{"formula": "I41md NbAs(001) on F-43m GaP(100)", "xc": "r²SCAN+rVV10", "shortest distance across [Å]": 2.36, "interface dipole [eV]": -1.96}
{"formula": "LaP(100) [Fm-3m] with a Ra(110) [Im-3m] overlayer", "xc": "r²SCAN+rVV10", "shortest distance across [Å]": 3.26, "interface dipole [eV]": -1.02}
{"formula": "SrZrN2(10-14) [R-3m] with a V3Sn(100) [Pm-3n] overlayer", "xc": "r²SCAN+rVV10", "shortest distance across [Å]": 1.84, "interface dipole [eV]": 1.60}
{"formula": "GaN(10-10) [P63mc] with a RhSi(100) [P213] overlayer", "xc": "r²SCAN+rVV10", "shortest distance across [Å]": 1.80, "interface dipole [eV]": 0.322}
{"formula": "P6/mmm TaB2(10-12) on I4/mmm Ba2ZrS4(001)", "xc": "r²SCAN+rVV10", "shortest distance across [Å]": 2.44, "interface dipole [eV]": 1.34}
{"formula": "Ga2O3(100) [C2/m] with a Cu3TaTe4(100) [P-43m] overlayer", "xc": "r²SCAN+rVV10", "shortest distance across [Å]": 1.95}
{"formula": "Fm-3m Ag(111) on R-3c LaAlO3(11-20)", "xc": "r²SCAN+rVV10", "shortest distance across [Å]": 2.30, "interface dipole [eV]": 0.679}
{"formula": "Pd3P2S8(0001) [P-3m1] with a LaMg3(111) [Fm-3m] overlayer", "xc": "r²SCAN+rVV10", "shortest distance across [Å]": 2.40, "interface dipole [eV]": -2.12}
{"formula": "GaN(0001)B [P63mc] with a Tm(0001) [P63/mmc] overlayer, lattice match 4", "xc": "r²SCAN+rVV10", "shortest distance across [Å]": 2.19, "interface dipole [eV]": -0.0746}
{"formula": "BiVO4(010) [Pbcn] with a Ta2C(10-10) [P-3m1] overlayer", "xc": "r²SCAN+rVV10", "shortest distance across [Å]": 1.95, "interface dipole [eV]": -1.12}
{"formula": "AlSb(110) [F-43m] with a Ta2Se(001) [P4/nmm] overlayer", "xc": "r²SCAN+rVV10", "shortest distance across [Å]": 3.36, "interface dipole [eV]": -0.39}
{"formula": "Zr3GeO8(001) [I-42m] with a NbAs(001) [I41md] overlayer", "xc": "r²SCAN+rVV10", "shortest distance across [Å]": 2.20}
{"formula": "BaCu4S3(010) [Cmcm] with a MoP2(010) [Cmc21] overlayer", "xc": "r²SCAN+rVV10", "shortest distance across [Å]": 3.19, "interface dipole [eV]": 2.12}
{"formula": "Bi2TeO6(010) [Cmce] with a Rh(100) [Fm-3m] overlayer", "xc": "r²SCAN+rVV10", "shortest distance across [Å]": 2.02, "interface dipole [eV]": -0.239}
{"formula": "TlBiTe2(10-14) [R-3m] with a TiN(100) [Fm-3m] overlayer", "xc": "r²SCAN+rVV10", "shortest distance across [Å]": 3.00, "interface dipole [eV]": -1.21}
{"formula": "CsPbBr3(010) [Pnma] with an Al(110) [Fm-3m] overlayer", "xc": "r²SCAN+rVV10", "shortest distance across [Å]": 2.47, "interface dipole [eV]": -0.607}
{"formula": "Rb2S5(001) [P212121] with a RhTe(10-10) [P63/mmc] overlayer", "xc": "r²SCAN+rVV10", "shortest distance across [Å]": 3.41, "interface dipole [eV]": 0.54}
{"formula": "BaSb2O6(11-20) [P-31m] with a Ti3Al(10-10) [P63/mmc] overlayer", "xc": "r²SCAN+rVV10", "shortest distance across [Å]": 1.90, "interface dipole [eV]": -0.747}
{"formula": "P63/mmc Lu(0001) on Fm-3m Rb2O(111)", "xc": "r²SCAN+rVV10", "shortest distance across [Å]": 3.91, "interface dipole [eV]": 1.78}
{"formula": "HfSe2(0001) [P-3m1] with an Au(111) [Fm-3m] overlayer", "xc": "r²SCAN+rVV10", "shortest distance across [Å]": 2.94, "interface dipole [eV]": 0.288}
{"formula": "NbP(001) [I41md] with a Ti3Al(10-10) [P63/mmc] overlayer", "xc": "r²SCAN+rVV10", "shortest distance across [Å]": 2.51}
{"formula": "Ge(100) [Fd-3m] with a HfTe3(001) [P21/m] overlayer", "xc": "r²SCAN+rVV10", "shortest distance across [Å]": 2.69, "interface dipole [eV]": 0.25}
{"formula": "Pm-3m ScRh3(100) on I-42d CuBSe2(101)", "xc": "r²SCAN+rVV10", "shortest distance across [Å]": 1.98, "interface dipole [eV]": -0.0501}
{"formula": "P63/mmc Ti3Al(0001) on Fm-3m K2Te(111)", "xc": "r²SCAN+rVV10", "shortest distance across [Å]": 2.96, "interface dipole [eV]": 3.50}
{"formula": "C(111) [Fd-3m] with a V(100) [Im-3m] overlayer", "xc": "r²SCAN+rVV10", "shortest distance across [Å]": 2.12}
{"formula": "P6/mmm YCu5(10-10) on Pnna BiTaO4(100)", "xc": "r²SCAN+rVV10", "shortest distance across [Å]": 2.06}
{"formula": "ZnSiAs2(100) [I-42d] with a GaAs(100) [F-43m] overlayer, lattice match 3", "xc": "r²SCAN+rVV10", "shortest distance across [Å]": 2.39, "interface dipole [eV]": 0.13}
{"formula": "GeTe(100) [Fm-3m] with a Na(100) [Im-3m] overlayer", "xc": "r²SCAN+rVV10", "shortest distance across [Å]": 3.09, "interface dipole [eV]": -1.29}
{"formula": "Bi2GeO5(100) [Cmc21] with a NbAs(001) [I41md] overlayer", "xc": "r²SCAN+rVV10", "shortest distance across [Å]": 2.01}
{"formula": "Ni2Si(001) [Pnma] with a NbAs(001) [I41md] overlayer", "xc": "r²SCAN+rVV10", "shortest distance across [Å]": 2.30}
{"formula": "In2Ge2O7(010) [C2/m] with a HfO2(001) [P42/nmc] overlayer", "xc": "r²SCAN+rVV10", "shortest distance across [Å]": 2.06}
{"formula": "SiGe(110) [F-43m] with a Zr5Te4(100) [I4/m] overlayer", "xc": "r²SCAN+rVV10", "shortest distance across [Å]": 2.67, "interface dipole [eV]": -1.45}